First-principles data

La3Mg7Al4 [#12]
functional: DFT (r2SCAN)
absorption cross section per particle volume (C_abs/V) for a small sphere immersed in water, 400 to 700 nm: 17 μm²/μm³
absorption cross section per particle volume (C_abs/V) for a small sphere immersed in water, 700 to 1350 nm: 4.4 μm²/μm³

BaMnPF [#129], 600 K
functional: DFT (r2SCAN)
median mean free path of heat carriers: 20 nm
thermal-conductivity-weighted median phonon group velocity: 2.2 km s⁻¹
median relaxation time of heat-carrying phonons: 8.6 ps

Hf7TiO16 [P1], F on O's site, site 1a at 0.35 0.71 0.39
functional: r2SCAN with HSE06 band edges
remark: further charges may be stable
zero-phonon transition energy for hole capture by the q = 0 defect: 3.72 eV
relaxation energy E_rel (hole capture, initial charge 0): 0.80 eV
mean energy of the phonons coupled to hole capture by a centre of charge 0: 70 meV
lower-bound Huang-Rhys factor for capture of a hole by the defect with charge 0: 11.3
crossing-point barrier for nonradiative multiphonon hole capture by the center in charge state 0: 2.68 eV
emission peak energy for radiative hole capture in charge state 0: 2.92 eV

Fe5Ga3Ge2 (001) surface [#123]
functional: DFT (r2SCAN)
surface energy: 0.96 J/m2